At the Boltzmann equation in r2SCAN, with Mg's mass set to 61 level, YbMg2Bi2 (P-3m1) (temperature: 300, mass of: Mg, mass: 61.0) (remark: without scattering by electrons) shows a r2SCAN lattice thermal conductivity κ_lat in the b direction at 300 K from the Boltzmann transport equation with one element's mass altered of 2.57 W/m-K and a c-axis lattice thermal conductivity at 300 K from the Boltzmann transport equation in r2SCAN with the atomic mass of one element altered of 3.37 W/m-K.